DFT results

| formula | symmetry | method | result |
|---|---|---|---|
| Cr1 In1 O6 Sb1 | P4₂nm | r2SCAN+U | occupation n_5s per Sb atom 0.7; centre of gravity of the occupied Sb 5s states with respect to the top of the valence band -8.44 eV; occupation n_5p per Sb atom 1.0; centre of gravity of the occupied Sb 5p states with respect to the top of the valence band -5.04 eV; occupation n_2p per O atom 4.9; centre of gravity of the occupied O 2p states with respect to the top of the valence band -2.90 eV |
| Ce1 Ga1 Pd1 | Pnma | r²SCAN | occupation n_5d per Ce atom 2.2; normalized first moment of the occupied Ce 5d projected density of states about EF -2.48 eV; occupation n_4f per Ce atom 1.2; normalized first moment of the occupied Ce 4f projected density of states about EF -0.33 eV; occupation n_4d per Pd atom 9.2; normalized first moment of the occupied Pd 4d projected density of states about EF -3.55 eV |
| Ca2 Ga4 In1 Pt3 | P-4m2 | r²SCAN | occupation n_5d per Pt atom 9.1; normalized first moment of the occupied Pt 5d projected density of states about EF -3.55 eV; occupation n_5s per In atom 1.0; normalized first moment of the occupied In 5s projected density of states about EF -6.52 eV; occupation n_5p per In atom 2.3; normalized first moment of the occupied In 5p projected density of states about EF -3.88 eV |
| Cu5 Ni1 Zn2 | Pbam | r²SCAN | occupation n_3d per Ni atom 9.0; normalized first moment of the occupied Ni 3d projected density of states about EF -1.60 eV; occupation n_3d per Cu atom 9.8; normalized first moment of the occupied Cu 3d projected density of states about EF -3.25 eV; occupation n_3d per Zn atom 10; normalized first moment of the occupied Zn 3d projected density of states about EF -7.65 eV |
| Ga1 Ir1 Mg2 Sr1 | P4/mmm | r²SCAN | occupation n_5d per Ir atom 8.5; normalized first moment of the occupied Ir 5d projected density of states about EF -2.94 eV; occupation n_4s per Ga atom 1.5; normalized first moment of the occupied Ga 4s projected density of states about EF -6.48 eV; occupation n_4p per Ga atom 2.9; normalized first moment of the occupied Ga 4p projected density of states about EF -2.55 eV |
| Ag1 In4 Pt1 Sr2 | Amm2 | r²SCAN | occupation n_5d per Pt atom 9.2; normalized first moment of the occupied Pt 5d projected density of states about EF -3.13 eV; occupation n_4d per Ag atom 9.8; normalized first moment of the occupied Ag 4d projected density of states about EF -5.39 eV; occupation n_5s per In atom 1.3; normalized first moment of the occupied In 5s projected density of states about EF -5.52 eV |
| Co1 Cu2 F9 K3 | P4/mmm | r2SCAN+U | occupation n_3p per K atom 6.0; centre of gravity of the occupied K 3p states with respect to the top of the valence band -11.73 eV; occupation n_3d per Cu atom 9.1; centre of gravity of the occupied Cu 3d states with respect to the top of the valence band -3.84 eV; occupation n_3d per Co atom 7.1; centre of gravity of the occupied Co 3d states with respect to the top of the valence band -2.60 eV |
| Ag1 Pd1 Sb2 Sr1 | P4/nmm | r²SCAN | occupation n_4d per Pd atom 9.4; normalized first moment of the occupied Pd 4d projected density of states about EF -3.55 eV; occupation n_4d per Ag atom 9.9; normalized first moment of the occupied Ag 4d projected density of states about EF -4.90 eV; occupation n_5s per Sb atom 1.7; normalized first moment of the occupied Sb 5s projected density of states about EF -9.52 eV |